Calculated properties

[r2SCAN meta-GGA] Ce5Ir4 in Pnma: total magnetic moment per atom = 0.4 μB per atom
[r²SCAN+U] MnSn2O6 in P4_2/mnm: ΔEf = -1.9 eV per atom
[HSE06 + SOC] GeSb2Te4 in Pbam: undoped conductivity σ along lattice vector c divided by scattering time τ at room temperature = 0.0030 ×10¹⁸ per Ω m s, undoped conductivity σ along lattice vector c divided by scattering time τ at 600 K = 0.33 ×10¹⁸ per Ω m s, undoped conductivity σ along lattice vector c divided by scattering time τ at 900 K = 2.1 ×10¹⁸ per Ω m s
[r2SCAN meta-GGA] RbSrBO3 in P6_3/mmc: average Rb Bader charge = 0.83 e, average Sr Bader charge = 1.63 e, average B Bader charge = 2.39 e, average O Bader charge = -1.62 e
[r2SCAN meta-GGA] KInW2O8 in P-3m1 (remark: without LO-TO splitting): maximum zone-center phonon frequency (no LO-TO splitting) = 1018 cm-1
[rev-vdW-DF2] MgAl2Se4 in R-3m: min. optical phonon freq. at Γ (imag. as negative) = 40.30 cm-1, average lattice thermal conductivity at room temperature = 9.094 W/mK, in-plane (⊥ c) lattice thermal conductivity at room temperature = 12.96 W/mK, c-axis phonon thermal conductivity κph at room temperature = 1.363 W/mK, κl,avg (300 K, no isotope scattering) = 9.634 W/mK
[MACE-MPA-0 (machine-learned potential)] Ta2Si3C5 in P3m1: ΔEf = 0.0 eV per atom
[DFT (PBEsol)] TiTa2Cr in P4/mmm (remark: without LO-TO splitting): maximum zone-center phonon frequency (no LO-TO splitting) = 249 cm-1
[r²SCAN+U] CuMgCoF6 in C2/c, at T = 300 K: κL,a = 3.9 W/mK, lattice contribution to the b-axis thermal conductivity = 3.3 W/mK, c-axis lattice thermal conductivity = 2.6 W/mK
[r²SCAN + SOC] Si5O(PO4)6 in R-3, electrons: absolute Seebeck coefficient S(T = 900 K) at doping level N = 1e+18 cm⁻³ = -559 uV/K, absolute Seebeck coefficient S(T = 900 K) at doping level N = 1e+19 cm⁻³ = -362 uV/K, absolute Seebeck coefficient S(T = 900 K) at doping level N = 1e+20 cm⁻³ = -176 uV/K
[r2SCAN meta-GGA] ZrTi3Sb2P2 in P3m1: Zr 4d orbital occupancy per atom = 3.2, centroid of the occupied Zr 4d PDOS (EF = 0) = -2.75 eV, Ti 3d orbital occupancy per atom = 3.0, centroid of the occupied Ti 3d PDOS (EF = 0) = -2.21 eV, Sb 5s orbital occupancy per atom = 1.6, centroid of the occupied Sb 5s PDOS (EF = 0) = -9.68 eV
[r²SCAN+rVV10] ordered CdTe0.25S0.75 in R3m: pressure shift rate of the highest-frequency vibrational mode = 6.4 cm-1/GPa, Grüneisen parameter of the highest-frequency mode = 1.22, minimum mode Grüneisen parameter for frequencies at or above 50 cm-1 = 0.7, bulk modulus B = 56 GPa
[r²SCAN + SOC] VNiSb in P4/nmm: orbital moment of V for c-axis magnetisation = -0.017 Bohr magnetons, m_orb(V) for M ∥ a = -0.014 Bohr magnetons
[r2SCAN meta-GGA] MnNb5Ge2 in P-4m2: νH = 0.291, polycrystalline P-wave velocity = 6.056 km/s, S-wave velocity of the polycrystalline material = 3.288 km/s, Debye temperature ΘD from the average sound velocity = 432.8 K
[r²SCAN+rVV10 with HSE06 band edges] Ag2CdSnS4 in I-42m, vanadium dopant on a Sn site: ZPL energy for electron capture by the +1 charge state = 0.73 eV, relaxation energy for electron capture in charge state +1 = 0.22 eV, avg. phonon energy (e⁻ capture at q = +1) = 40 meV, Huang–Rhys factor (lower bound) for electron capture in the +1 charge state = 5.5, classical electron capture barrier ΔEb (initial charge +1) = 0.30 eV, luminescence band maximum for radiative capture of an electron by the defect with charge +1 = 0.51 eV
[r²SCAN + SOC] In4S3 in Pnnm, free carriers (electrons) (remark: The undoped crystal's own electrons and holes change the coefficient by 10 μV/K or more up to 10¹⁸ per cm³ at 900 K, and the second set's often at heavier doping and lower temperature too. Those values hang on the gap, and on giving electrons and holes the same relaxation time. r2SCAN usually makes a gap too narrow. HSE06 gives these bands a gap of 1.03 eV): absolute Seebeck coefficient S(T = 300 K) at doping level N = 1e+18 cm⁻³ = -329 uV/K, absolute Seebeck coefficient S(T = 300 K) at doping level N = 1e+19 cm⁻³ = -145 uV/K, absolute Seebeck coefficient S(T = 300 K) at doping level N = 1e+20 cm⁻³ = -60 uV/K
[rVV10] 2H-tungsten ditelluride, biaxially strained by +0.8% in the (0001) plane: elastic strain energy = 1.464 meV atom⁻¹, mean in-plane stress σ∥ (positive = tensile) = 1.092 GPa
[r²SCAN+U] Ca2CoNpO6 in P2_1/c: ΔEf = -3.0 eV per atom
[r2SCAN meta-GGA] La2Rh2Sn in C2/c: bare Drude plasma energy = 2.53 eV, lowest unscreened intraband plasma energy over electric-field directions = 2.36 eV, lowest plasmon excitation energy = 11.81 eV, fraction of incident sunlight absorbed by an opaque specimen = 46 %, T_lum (film thickness 10 nm) = 24 %, width of the hyperbolic region = 0.00 eV
[r²SCAN+rVV10] La6PtSe3S2 in C2/m: electronic density of states at the Fermi level N(EF) = 0.50 per eV per atom
[r²SCAN+rVV10] CsTbCdTe3 in Cmcm, at T = 300 K: frequency below which phonons contribute 50% of κL = 31 cm-1, frequency below which phonons contribute 90% of κL = 78 cm-1
[r²SCAN+rVV10] Cs4Hf3Se14 in C2/c: energy above the convex hull = 0.0 meV atom⁻¹, cohesive energy = 4.11 eV per atom, D_calc = 5.42 g cm⁻³, ΔEf with SOC = -1.200 eV per atom
[r2SCAN meta-GGA] Ti3B4C2 in R-3m, (10-17) surface: surface formation energy = 2.0 J/m2
[BEEF-vdW] ordered Rb0.5Na0.5Br in R-3m: bulk elastic modulus = 15 GPa